Computed values

formula, symmetry, functional, "volume of the unit cell (hexagonal axes, Z = 3) [Å³]"
CsCaPO4, R3, r2SCAN+rVV10, 441.0